First-principles data

Crystal; Space group; Method; Remark; Result
Sr2CuZnN; P4/mmm; DFT-HSE06; -; "unit cell volume (Z = 1) 110.2 Å³; volume per atom 22.04 Å³"
FeNiB (iron nickel boride); Fmmm; PET-OMat-S (machine-learned potential); -; "unit-cell volume 211.1 Å³; number of atoms in the cell 24"
MnTi2S4 (manganese titanium sulfide); C2/m; PET-OMat-S (machine-learned potential); -; "unit-cell volume 239.9 Å³; number of formula units Z 2"
La2YbScO6 (lanthanum ytterbium scandium oxide); P21/c; DFT-r2SCAN; -; "unit cell volume 280.8 Å³; number of formula units Z 2; volume per atom 14.04 Å³"
LiCuIn2Se2S2; C2; DFT-HSE06; -; "cell volume 379.4 Å³; number of formula units Z 2"
CO2-III; Cmce; rVV10; doubtful: two programs disagree under rVV10; "volume of the conventional unit cell 164.1 Å³; number of formula units Z 4; volume per atom 13.67 Å³"
NaK3ZrSe2S2; Cmm2; vdW-DF-cx; -; "volume of the conventional unit cell 911.8 Å³; number of formula units Z 2"
HfSe (hafnium selenide); P-6m2; r2SCAN+rVV10; -; "unit cell volume 38.26 Å³; number of atoms in the cell 2; volume per atom 19.13 Å³"